Computed values

Ca2IrPt3Si4 [P-4m2]; r2SCAN; states at the Fermi level: 0.29 per eV per atom
Sr2Cu2O5 [Ima2]; r2SCAN; states at the Fermi level: 0.23 per eV per atom
tetragonal La2 Pd1 Pt4 Zn3 [P$\bar{4}$m2, tetragonal]; r2SCAN; states at the Fermi level: 0.42 per eV per atom
orthorhombic Ag2 Cu1 Sr3 [Pnma, orthorhombic]; r2SCAN; states at the Fermi level: 0.49 per eV per atom
tetragonal La7 Pt16 [I$\bar{4}$2m, tetragonal]; r2SCAN; states at the Fermi level: 0.62 per eV per atom
orthorhombic Cu1 Sc1 Sn2 [Cmcm, orthorhombic]; r2SCAN; states at the Fermi level: 0.37 per eV per atom
rhombohedral Mo1 S7 Se1 Ta3 [R3m, rhombohedral]; r²SCAN+rVV10; states at the Fermi level: 0.47 per eV per atom
BaTi2As2 [I4/mmm]; r2SCAN; states at the Fermi level: 0.80 per eV per atom
triclinic Al1 Au5 Zn5 [P$\bar{1}$, triclinic]; r2SCAN; states at the Fermi level: 0.23 per eV per atom
hexagonal Er5 Tl3 [P6$_{3}$/mcm, hexagonal]; r2SCAN; states at the Fermi level: 1.00 per eV per atom
hexagonal Ag1 Ba1 Sn1 [P6$_{3}$/mmc, hexagonal]; r2SCAN; states at the Fermi level: 1.01 per eV per atom
orthorhombic Mg1 Ni1 Si1 [Pnma, orthorhombic]; r2SCAN; states at the Fermi level: 0.36 per eV per atom
Au12Zn5Al2 [C2/m]; r2SCAN; states at the Fermi level: 0.25 per eV per atom
orthorhombic Rh6 Zn5 Zr1 [Cmmm, orthorhombic]; r2SCAN; states at the Fermi level: 0.36 per eV per atom
tetragonal Ba1 In2 Pd2 [I4/mmm, tetragonal]; r2SCAN; states at the Fermi level: 0.47 per eV per atom
monoclinic I1 N2 Ra2 [C2/c, monoclinic]; r²SCAN+rVV10; states at the Fermi level: 0.34 per eV per atom
ScMg8 [I4/mmm]; r2SCAN; states at the Fermi level: 0.49 per eV per atom
monoclinic Ag2 Au4 Cu3 [C2/m, monoclinic]; r2SCAN; states at the Fermi level: 0.27 per eV per atom
Mn2IrTe6 [P-31m]; r²SCAN+rVV10; states at the Fermi level: 0.27 per eV per atom
hexagonal Co13 Pt3 [P$\bar{6}$m2, hexagonal]; r2SCAN; states at the Fermi level: 0.82 per eV per atom
monoclinic Pt1 Sc6 Se5 [C2/m, monoclinic]; r2SCAN; states at the Fermi level: 0.25 per eV per atom
monoclinic Mg1 S6 Y5 [C2/m, monoclinic]; r2SCAN; states at the Fermi level: 0.34 per eV per atom
rhombohedral Ni2 Th1 Zn1 [R$\bar{3}$m, rhombohedral]; r2SCAN; states at the Fermi level: 0.50 per eV per atom
monoclinic Cu5 Pd5 Pt2 [C2/m, monoclinic]; r2SCAN; states at the Fermi level: 0.73 per eV per atom
monoclinic Co1 Ge1 La2 [P2$_{1}$/m, monoclinic]; r2SCAN; states at the Fermi level: 0.72 per eV per atom
trigonal Ag2 Au2 Ba1 Ca1 [P$\bar{3}$m1, trigonal]; r2SCAN; states at the Fermi level: 0.30 per eV per atom
tetragonal B1 Pt4 [I4$_{1}$/amd, tetragonal]; r2SCAN; states at the Fermi level: 0.47 per eV per atom
MgIn4Bi [Cmcm]; r2SCAN; states at the Fermi level: 0.48 per eV per atom
monoclinic B4 Cr3 Mo2 [P2$_{1}$/c, monoclinic]; r2SCAN; states at the Fermi level: 0.58 per eV per atom
FeNb4S8 [C2/m]; r²SCAN+rVV10; states at the Fermi level: 0.39 per eV per atom
monoclinic Ag1 Li2 Np1 S4 [P2/m, monoclinic]; r2SCAN; states at the Fermi level: 0.23 per eV per atom
tetragonal Au2 Cd1 Li2 Mg3 [P$\bar{4}$m2, tetragonal]; r2SCAN; states at the Fermi level: 0.30 per eV per atom